Pr2ScGaO6 in P21/c by PBEsol → non-f band gap (PBEsol, valence from the Hubbard-I limit) 4.5 eV